At the r2SCAN with HSE06 band edges level, Y-site Zr (Zr_Y) in Sc3YO6 (space group P2_1/m, no. 11) (remark: further charges may be stable) shows a no-phonon line energy for hole trapping by the defect in charge state 0 of 3.72 eV, a relaxation energy for hole capture in charge state 0 of 0.84 eV, a ⟨ħω⟩ (h⁺ capture, initial q = 0) of 63 meV, a HR factor S, lower limit (h⁺ capture, charge state 0) of 13.3, a classical hole capture barrier (q = 0) of 2.48 eV and a luminescence peak if a centre of charge 0 captures a hole radiatively of 2.88 eV.

According to r2SCAN+rVV10 with HSE06 band edges, Se-site I (I_Se) in Ga7Se10 (space group R32, no. 155) (Wyckoff position 9d at (0.59, 0, 0)) (remark: further charges may be stable) has a no-phonon line energy for hole trapping by the defect in charge state -1 of 1.86 eV, a relaxation energy for hole capture in charge state -1 of 0.72 eV, a ⟨ħω⟩ (h⁺ capture, initial q = -1) of 15 meV, a HR factor S, lower limit (h⁺ capture, charge state -1) of 47.6, a classical hole capture barrier (q = -1) of 0.45 eV and a luminescence peak if a centre of charge -1 captures a hole radiatively of 1.14 eV.